- Cs2Ac2PaSe6 in C2/m: r2SCAN+rVV10 per-atom electron population of the occupied Pa(5f) states 1.8, occupied Pa 5f band center relative to the valence band maximum -0.99 eV, per-atom electron population of the occupied Se(4p) states 4.7, occupied Se 4p band center relative to the valence band maximum -2.80 eV
- AgZnGaS3 in Cm, #8: the RPA on formation and cohesion (on r2SCAN's orbitals) RPA energy of formation ΔEf -0.75 eV atom⁻¹, RPA cohesive energy 3.21 eV atom⁻¹
- BaSrIrSi in R3m, #160, 193Ir nuclear gamma resonance (NGR) spectrum: r2SCAN+rVV10 Ir Mössbauer isomer shift with respect to iridium metal 1.24 mm/s
- Ba3CaRhO6 in R-3c, #167: r2SCAN average volume per atom 16.1 Å^3/atom
- K2FePu3O12 in C2/m, #12: r2SCAN+U energy above the convex hull 83 meV/atom, crystal density 6.23 g/cm³
- Ir6Sn5B2 in P-62m: r2SCAN Drude plasma energy ħΩ_p 3.17 eV, RMS Fermi velocity 5.71 ×10⁵ m/s, ρ0 × λ 29.6 ×10⁻¹⁶ Ω m², smallest principal plasma frequency 2.89 eV, largest intraband plasma frequency 3.66 eV, ρ × λ (best axis) 21.1 ×10⁻¹⁶ Ω m²
- BaYCuNiO5 in P4mm, #99: r2SCAN+rVV10 electronic DOS in a window of about ±0.4 eV centered on the Fermi energy 0.366 states/eV per atom
- Lu3O4Br in P4/mmm: r2SCAN theoretical band gap Eg 1.48 eV
- Au4CoGa in Cmmm, #65: PBEsol electronic DOS in a window of about ±0.2 eV centered on the Fermi energy 0.753 states/eV per atom, spin polarization near the Fermi level -48.24 %, GH 27.10 GPa, Young's modulus E in the Hill approximation 76.99 GPa, largest atomic spin magnetic moment 1.346 μ_B, Voigt-Reuss-Hill Poisson ratio ν_VRH 0.421
- tarapacaite (potassium chromate), neutral Cr vacancy (V_Cr), Cr-rich: r2SCAN Δμ_tot 0.0 μ_B
- alarsite (aluminum arsenate), at 300 K: r2SCAN third-order force as a percentage of the second-order force for classical thermal displacements 15, four-phonon share of heat-carrying phonon scattering in per cent 29, wave-like tunneling share of κL in percent 10
- Sc3RhPd2 in P4/mmm: r2SCAN main component Vzz of the EFG tensor at Rh 0.49 ×10²¹ V/m², EFG asymmetry parameter η at the Rh site 0.00, main component Vzz of the EFG tensor at Pd 0.03 ×10²¹ V/m²
- LaRhSb in Pnma: r2SCAN magnetic moment per atom 0.00 μB/atom
- RbInP2S7 in C2: r2SCAN r²SCAN bandgap excluding SOC 2.50 eV
- C8H10ClNO3 in P-1, #2: r2SCAN+rVV10 main component Vzz of the EFG tensor at N 2.07 ×10²¹ V/m², EFG asymmetry parameter η at the N site 0.39, magnitude of e²qQ/h at the N site 1.02 MHz, position of the highest-frequency peak in the nitrogen NQR spectrum 0.869 MHz, main component Vzz of the EFG tensor at Cl 3.64 ×10²¹ V/m², EFG asymmetry parameter η at the Cl site 0.97
- a-HfAlTaOx (Hf:Al:Ta = 58:25:17): r2SCAN+rVV10 (remark: a learned potential made the glass; this method failed its lab check; its conductivities tend to be low) Allen–Feldman κ at 600 K 0.989 W/mK